Computed values

With PET-MAD-S 1.6 (machine-learned potential), we obtain for Al4NP2Sb [#6] an elastic Debye temperature of 447.0 K. With r²SCAN, we obtain for ZnBeS2 [#115] a distance to the next valence band of 0.00 eV. Calculations on Cl on O's site next to interstitial O in monoclinic ZrO2 [P21/c] with PBE0 (remark: Cl_O–O_i(+3) has rearranged away from the named sites) yield a transition level above valence band (+3/+1) of 1.44 eV. Calculations on conduction electrons in K3(B12H12)Br [#166] with r2SCAN+SOC yield a Seebeck coefficient at 300 K (doping 1e+18 per cm³) of -389 μV/K, a Seebeck coefficient at 300 K (doping 1e+19 per cm³) of -200 μV/K and a Seebeck coefficient at 300 K (doping 1e+20 per cm³) of -62 μV/K.